formula, symmetry, theory, result
Zr2NiGe, P21/m, r2SCAN meta-GGA, maximum ρλ over the transport axes 22.6 ×10⁻¹⁶ Ω m²
Y4Rh2Ir, R-3m, r2SCAN meta-GGA, maximum ρλ over the transport axes 18.8 ×10⁻¹⁶ Ω m²
ZrNi5P, P4/mmm, r2SCAN meta-GGA, maximum ρλ over the transport axes 33.1 ×10⁻¹⁶ Ω m²
TaPd15Sn4, P4/mmm, r2SCAN meta-GGA, maximum ρλ over the transport axes 130 ×10⁻¹⁶ Ω m²
La2Pd2GeAs, P-6m2, r2SCAN meta-GGA, maximum ρλ over the transport axes 60.5 ×10⁻¹⁶ Ω m²
URh5Zn2, I4/mmm, r2SCAN meta-GGA, maximum ρλ over the transport axes 56.5 ×10⁻¹⁶ Ω m²; spin polarization P of the electric current -37 %
Sr2Ni2Zn3, C2/m, r2SCAN meta-GGA, maximum ρλ over the transport axes 26.1 ×10⁻¹⁶ Ω m²
SrRuAgP, P4/nmm, r2SCAN meta-GGA, maximum ρλ over the transport axes 31.0 ×10⁻¹⁶ Ω m²
LaMgAg4Al2, R-3m, r2SCAN meta-GGA, maximum ρλ over the transport axes 16.7 ×10⁻¹⁶ Ω m²
Sc3PdPt2In3, P-62m, r2SCAN meta-GGA, maximum ρλ over the transport axes 25.0 ×10⁻¹⁶ Ω m²
Y3Ag2Au, P4/mmm, r2SCAN meta-GGA, maximum ρλ over the transport axes 14.6 ×10⁻¹⁶ Ω m²
CaGa7, C2/m, r2SCAN meta-GGA, maximum ρλ over the transport axes 18.4 ×10⁻¹⁶ Ω m²